We ran DFT-r2SCAN on Ba(OH)2 (barium hydroxide) (P2_1/c) and found that its ratio of bulk to shear moduli (K/G) is 2.19, its longitudinal speed of sound is 4.09 km s⁻¹, its sound velocity v_T (shear mode) is 2.18 km s⁻¹, its mean sound velocity v_m is 2.44 km s⁻¹, its Debye characteristic temperature is 313 K and its lower limit of lattice thermal conductivity is 0.88 W/m·K.
We ran DFT-r2SCAN on beta-NiZrH (Cmcm) (remark: metallic, and in good metals electrons carry most of the heat) and found that its ratio of bulk to shear moduli (K/G) is 3.78, its longitudinal speed of sound is 5.27 km s⁻¹, its sound velocity v_T (shear mode) is 2.33 km s⁻¹, its mean sound velocity v_m is 2.63 km s⁻¹, its Debye characteristic temperature is 347 K and its lower limit of lattice thermal conductivity is 1.1 W/m·K.
When NH4HCO3 (Pccn) is calculated with r2SCAN+rVV10, the ratio of bulk to shear moduli (K/G) is 3.37, the longitudinal speed of sound is 4.59 km s⁻¹, the sound velocity v_T (shear mode) is 2.12 km s⁻¹, the mean sound velocity v_m is 2.38 km s⁻¹, the Debye characteristic temperature is 355 K and the lower limit of lattice thermal conductivity is 1.2 W/m·K.
We ran DFT-r2SCAN on PdTi8Si2Sb4 (I-42m) (remark: metallic, and in good metals electrons carry most of the heat) and found that its ratio of bulk to shear moduli (K/G) is 1.94, its longitudinal speed of sound is 5.54 km s⁻¹, its sound velocity v_T (shear mode) is 3.06 km s⁻¹, its mean sound velocity v_m is 3.41 km s⁻¹, its Debye characteristic temperature is 390 K and its lower limit of lattice thermal conductivity is 0.96 W/m·K.